First-principles data

Within r2SCAN meta-GGA, GaZn4AsS4 [I-4] is found to have a D_calc of 4.36 g/cm^3, an energy relative to competing phases of 100 meV/atom and a cohesive energy of 3.12 eV/atom. Within r²SCAN+rVV10, TlNa4I5 [I4/m] is found to have a D_calc of 4.42 g/cm^3, an energy relative to competing phases of 20 meV/atom and a cohesive energy of 2.72 eV/atom. TlMn2AsTe [Cmcm] was studied in r2SCAN meta-GGA, where its D_calc equals 6.53 g/cm^3, its energy relative to competing phases equals 21 meV/atom and its cohesive energy equals 3.16 eV/atom. Within r²SCAN+D4, Li2N2O5 [C2] is found to have a D_calc of 2.19 g/cm^3 and an energy relative to competing phases of 78 meV/atom. NpSI [Pmmn] was studied in r²SCAN+rVV10, where its D_calc equals 6.05 g/cm^3, its energy relative to competing phases equals 57 meV/atom and its cohesive energy equals 4.90 eV/atom. Within r2SCAN meta-GGA, NbK3As2 [Ibam] is found to have a D_calc of 3.14 g/cm^3, an energy relative to competing phases of 105 meV/atom and a cohesive energy of 2.99 eV/atom. PdSr [Cmcm] was studied in r2SCAN meta-GGA, where its D_calc equals 5.94 g/cm^3, its energy relative to competing phases equals -13 meV/atom, its cohesive energy equals 3.55 eV/atom and its Fermi-level density of states equals 0.24 per eV per atom. rock-salt BaO [Fm-3m] was studied in DFT (PBEsol), where its D_calc equals 6.081 g/cm^3, its average nearest-neighbor distance equals 2.756 angstrom, its cell length a equals 5.512 angstrom and its average distance from the Ba site to its 6 nearest neighbors equals 2.756 angstrom. As measured, it has a density of 5.992 g/cm³ (cubic, single crystal, 298 K) and a = 5.539 Å (298 K, stoichiometric, second camera, X-ray diffraction).